HfAuIn [F-43m, cubic]
functional: DFT (r2SCAN)
bulk modulus K: 125 GPa

LaMg4Ag [P-62m, hexagonal]
functional: DFT (r2SCAN)
bulk modulus K: 46 GPa

zircon-type holmium chromate
functional: r²SCAN+U
bulk modulus K: 146 GPa

RbPdH3 [P63/mmc]
functional: DFT (PBEsol)
bulk modulus K: 27 GPa

InGeTe2 [P4/mmm, tetragonal]
functional: SevenNet-0 (machine-learned potential)
bulk modulus K: 51 GPa

Ca2AuCuP2 [P-6m2, hexagonal]
functional: DFT (PBEsol)
bulk modulus K: 79 GPa

Ta3C2 [Immm, orthorhombic]
functional: DFT (r2SCAN)
bulk modulus K: 269 GPa

Pd2InSi [Pmmn, orthorhombic]
functional: DFT (r2SCAN)
bulk modulus K: 119 GPa

CTi2 [P-3m1, trigonal]
functional: SevenNet-0 (machine-learned potential)
bulk modulus K: 123 GPa

CoPt2Ni [I4/mmm, tetragonal]
functional: DFT (PBEsol)
bulk modulus K: 253 GPa

Zr3Co2CuAl3 [P-62m, hexagonal]
functional: DFT (r2SCAN)
bulk modulus K: 137 GPa

LiAlGeS4 [I-4, tetragonal]
functional: DFT (r2SCAN)
bulk modulus K: 34 GPa